DFT results

With PET-MAD-S 1.6+D3(BJ) (machine-learned potential), we obtain for S (space group P3121) a unit cell volume of 74.99 Å³ and a number of atoms in the cell of 3. Calculations on Ta2Cr (space group I4/mmm) with HSE12 yield a unit-cell volume of 95.07 Å³, a number of formula units Z of 2 and a volume per atom of 15.84 Å³.